First-principles data

We ran r²SCAN on P substituting for O (site 4 of 6) in AlNbO4 in P2 (1 in 24) and found that its total spin moment m<sub>s</sub> of the cell is 1 μB. We ran r²SCAN on the point defect Hg<sub>Ga</sub> (site 2 of 2) in CdGa<sub>4</sub>O<sub>7</sub> in #15 (on 1 of 8 sublattice sites) and found that its total spin moment m<sub>s</sub> of the cell is 1 μB and its maximum local spin moment is 0.483 μB. We ran r²SCAN on Si substituting for P in GaBP2 in P-4m2 (1 in 16) (remark: doubtful: the moment doesn't fit the electron count, so bands are partly filled on this k-mesh) and found that its total spin moment m<sub>s</sub> of the cell is 0.551 μB and its maximum local spin moment is 0.064 μB. We ran r²SCAN on the neutral point defect V<sub>Zn</sub> (site 2 of 2) in Mg<sub>3</sub>HgZn<sub>2</sub>Te<sub>6</sub> in #156 (supercell size: 36 atoms) (remark: doubtful: the moment doesn't fit the electron count, so bands are partly filled on this k-mesh) and found that its total spin moment m<sub>s</sub> of the cell is 1.556 μB and its maximum local spin moment is 0.280 μB.